Computed values

According to r2SCAN, MgTi5N6 [C2/m] has an interband ε2 at 0.5 eV of 31, an interband ε2 at 0.75 eV of 51, an interband ε2 at 1 eV of 29, an interband ε2 at 1.25 eV of 11, an interband ε2 at 1.5 eV of 5.2 and an interband ε2 at 2 eV of 2.2.